DFT results

| formula | symmetry | case | functional | remark | highest zone-center phonon frequency [cm⁻¹] |
|---|---|---|---|---|---|
| K2BaTa2O7 | I4/mmm | - | DFT (r2SCAN) | without LO-TO splitting | 818 |
| CuAuBi₃ | P2₁/m | - | DFT (r2SCAN) | without LO-TO splitting | 158 |
| NaMgBi | R-3m | - | PET-MAD-S 1.6 (machine-learned potential) | without LO-TO splitting | 244 |
| Rb₂PdF₃Cl | Amm2 | +6.75% shear, axes [001] and [010] | DFT (r2SCAN) | without LO-TO splitting | 508 |